Calculated properties

Q: What does DFT (PBEsol) give for alpha-NaVO3?
A: The unit cell volume is 559.9 Å³ and the number of formula units Z is 8.

Q: What does DFT (PBE) give for Y2Sc3InAs6 (Cm)?
A: The unit cell volume is 544.2 Å³ and the number of atoms in the cell is 24.

Task: estimate the r2SCAN+D3(BJ) result for cubic AlN (F-43m).
Answer: unit cell volume 83.12 Å³ and number of atoms in the cell 8

Q: What does DFT (PBEsol) give for Ba3Sr4 (I4/mmm)?
A: The unit cell volume (Z = 2) is 759.2 Å³.

Q: What does HISS give for Zr3Cu (P4/mmm)?
A: The unit cell volume is 82.20 Å³ and the number of formula units Z is 1.

Task: estimate the DFT (PBEsol) result for LaCuSi (P4/nmm).
Answer: unit cell volume 121.0 Å³, number of formula units Z 2 and volume per atom 20.17 Å³

Task: estimate the r2SCAN meta-GGA result for Ti6Ga2C (P4/mmm).
Answer: unit cell volume 136.4 Å³ and number of atoms in the cell 9

Q: What does r2SCAN meta-GGA give for Ag8SnSe6 (Pmn21)?
A: The unit cell volume is 696.6 Å³ and the number of formula units Z is 2.

Task: estimate the r2SCAN meta-GGA result for Tl2Ca2PuO6 (C2/m).
Answer: unit cell volume (22 atoms) 392.7 Å³

Task: estimate the r2SCAN+rVV10 result for KCdBr3 (R-3).
Answer: unit cell volume (hexagonal axes, Z = 6) 987.0 Å³

Task: estimate the r2SCAN+U result for Mn2Ta2O9 (C2/m).
Answer: unit cell volume (26 atoms) 279.0 Å³ and volume per atom 10.73 Å³

Q: What does DFT (PBEsol) give for MgYCo4 (F-43m)?
A: The unit cell volume (24 atoms) is 330.5 Å³.

Q: What does OFR2 give for Ba3GaO (Pm-3m)?
A: The unit cell volume is 154.0 Å³ and the number of formula units Z is 1.

Q: What does r2SCAN+rVV10 give for K2SrCeSe4 (P2/m)?
A: The unit cell volume (Z = 1) is 248.0 Å³.

Q: What does r2SCAN meta-GGA give for Hg3Al6S11 (P1)?
A: The unit cell volume (Z = 1) is 463.2 Å³ and the volume per atom is 23.16 Å³.

Task: estimate the r2SCAN+rVV10 result for Zr2O2SeS (P4/nmm).
Answer: unit cell volume 355.0 Å³, number of atoms in the cell 24 and volume per atom 14.79 Å³

Q: What does r2SCAN+U+rVV10 give for LiCuO2 (P-1)?
A: The unit cell volume (Z = 6) is 237.4 Å³ and the volume per atom is 9.890 Å³.

Q: What does r2SCAN+D4 give for CsAgH2I4 (I422)?
A: The unit cell volume is 537.0 Å³ and the number of formula units Z is 2.

Task: estimate the MACE-MPA-0 (machine-learned potential) result for MgNiSn2 (Cmmm).
Answer: unit cell volume (Z = 2) 173.4 Å³

Q: What does SG4 give for Sn4CdS4Te (I4/m)?
A: The unit cell volume is 486.0 Å³, the number of atoms in the cell is 20 and the volume per atom is 24.30 Å³.

Q: What does DFT (PBE) give for HoFeAl (Amm2)?
A: The unit cell volume (24 atoms) is 427.9 Å³ and the volume per atom is 17.83 Å³.

Q: What does DFT (PBE) give for Ta3VS10 (Pmm2)?
A: The unit cell volume is 309.6 Å³ and the number of formula units Z is 1.

Q: What does PET-MAD-S 1.6 (machine-learned potential) give for Cu6SnPb (Pmm2)?
A: The unit cell volume (Z = 1) is 117.3 Å³.

Q: What does r2SCAN+rVV10 give for SrI2 (C2/m)?
A: The unit cell volume (24 atoms) is 1250 Å³.

Q: What does DFT (PBE) give for ZrO2 (P42/nmc)?
A: The unit cell volume is 68.72 Å³ and the number of formula units Z is 2.

Q: What does r2SCAN meta-GGA give for Ca4NSbTe (Cmcm)?
A: The unit cell volume (Z = 4) is 730.0 Å³.

Q: What does optB88-vdW give for SiSn (I-4m2)?
A: The unit cell volume is 92.56 Å³ and the number of formula units Z is 2.

Task: estimate the HSE06 hybrid DFT result for Pb4Sn4Se2Te3S3 (C2/m).
Answer: unit cell volume 934.5 Å³ and number of formula units Z 2

Q: What does r2SCAN+U+rVV10 give for TlZnCrCl6 (P312)?
A: The unit cell volume (9 atoms) is 236.1 Å³.

Q: What does DFT (PBEsol) give for ordered Sn0.5Ge0.5N (R3m)?
A: The unit cell volume (hexagonal axes) is 197.7 Å³, the number of atoms in the cell is 12 and the volume per atom is 16.47 Å³.

Q: What does DFT (PBEsol) give for HfNb3Ge4 (Pmmn)?
A: The unit cell volume (16 atoms) is 270.1 Å³.

Q: What does r2SCAN meta-GGA give for KSc3Cr2O8(OH)6 (R-3m)?
A: The unit cell volume (hexagonal axes) is 911.0 Å³, the number of formula units Z is 3 and the volume per atom is 11.68 Å³.